First-principles data

Task: estimate the r2SCAN result for Ag2MnSiS4 (space group I-42m).
Answer: Neel temperature 9.3 K, mean field temperature 21 K, Curie Weiss temperature -33 K, magnon bandwidth 2.8 meV and fastest magnon speed 2.3 km/s

Task: estimate the r²SCAN+U result for AgMo3O4(PO4)3 (space group P-1).
Answer: Neel temperature 3.3 K, mean field temperature 16 K and Curie Weiss temperature -12 K